Calculated properties

Task: estimate the r2SCAN+U result for ZnCo2O4 [Fd-3m].
Answer: unit-cell volume 525.3 Å³ and number of atoms in the cell 56

Q: What does SevenNet-l3i5 (machine-learned potential) give for CsCl-type CsBr [Pm-3m]?
A: The unit cell volume (Z = 1) is 84.87 Å³.

Task: estimate the LDA+SOC result for Zr2WAl2 [P4/mbm].
Answer: volume of the conventional unit cell 177.2 Å³ and number of formula units Z 2

Q: What does r2SCAN give for CePa8 [I4/mmm]?
A: The unit cell volume (18 atoms) is 454.5 Å³.

Task: estimate the r2SCAN+rVV10 result for Na2LaAcTe4 [P2/m].
Answer: unit cell volume 281.8 Å³, number of atoms in the cell 8 and volume per atom 35.23 Å³

Task: estimate the r2SCAN-L result for NbAg8 [I4/mmm].
Answer: conventional cell volume (Z = 2) 320.7 Å³ and volume per atom 17.82 Å³

Task: estimate the LAK result for Rh2FeSn [I4/mmm].
Answer: unit-cell volume (8 atoms) 126.0 Å³

Q: What does r2SCAN give for Sr15Co2Sc2Ti6O35 [P1]?
A: The unit cell volume is 777.0 Å³, the number of formula units Z is 1 and the volume per atom is 12.95 Å³.

Q: What does r2SCAN give for CaGe3O4 [P-62c]?
A: The unit cell volume (Z = 2) is 234.1 Å³.

Q: What does r2SCAN give for CoRh2Pt [I-4m2]?
A: The unit-cell volume (Z = 2) is 109.1 Å³.

Q: What does r2SCAN+rVV10 give for Na4GeTe4 [P-421c]?
A: The volume of the conventional unit cell is 569.9 Å³, the number of atoms in the cell is 18 and the volume per atom is 31.66 Å³.

Q: What does r2SCAN+rVV10 give for AgTa2Te4 [Pm]?
A: The unit cell volume is 179.6 Å³ and the number of formula units Z is 1.

Q: What does PBEsol give for Cs4LiAgV2O8 [Cm]?
A: The cell volume V is 618.1 Å³ and the number of formula units Z is 2.

Q: What does r2SCAN+D4 give for GeSb2Se4 [R3m]?
A: The conventional cell volume (hexagonal axes, Z = 3) is 548.9 Å³.

Q: What does r2SCAN give for CaPr2Ni2 [R-3m]?
A: The volume of the conventional unit cell (hexagonal axes, Z = 3) is 435.0 Å³.

Task: estimate the r2SCAN result for ZrIn2Ga [I4/mmm].
Answer: unit cell volume 165.0 Å³, number of formula units Z 2 and volume per atom 20.62 Å³